Simulation summary

Q: What does DFT (r2SCAN) give for BeScSi (I41md)?
A: The net moment per formula unit is 0.00 μB.

Q: What does DFT (PBEsol) give for Ti2Si3C3Sn2 (P3m1) (remark: another spin order may be lower)?
A: The net moment per formula unit is 0.66 μB.

Task: estimate the r2SCAN+rVV10 result for PtAlCrSe4 (Imma).
Answer: net moment per formula unit 0.00 μB

Q: What does r2SCAN+rVV10 give for Fe2Nb2O7 (C2/m) (remark: other calculations of this phase find no net moment)?
A: The net moment per formula unit is 8.00 μB.

Task: estimate the r2SCAN+rVV10 result for Ce3LiRb4Se8 (R-3m).
Answer: net moment per formula unit 1.00 μB

Q: What does r2SCAN+U give for Y2NiCoO6 (R-3)?
A: The net moment per formula unit is 3.0 μB.

Task: estimate the r2SCAN+D4 result for Pt2HfScGeAs (P21/m).
Answer: net moment per formula unit 0.00 μB

Q: What does hybrid DFT (HSE06) give for Bi3CdGe3As5O24 (P3)?
A: The net moment per formula unit is 0.00 μB.

Q: What does DFT (PBE) give for V2ZrP12 (C2/c)?
A: The net moment per formula unit is 0.00 μB.

Task: estimate the PBE+D3(BJ) result for VHf2S6 (C2/m) (remark: another spin order may be lower).
Answer: net moment per formula unit 1.00 μB

Q: What does DFT (r2SCAN) give for Ti2Zr3As3 (P63/mcm)?
A: The net moment per formula unit is 0.00 μB.

Q: What does r2SCAN+U+rVV10 give for MnFe2O2F4 (Pbcn)?
A: The net moment per formula unit is 0.00 μB.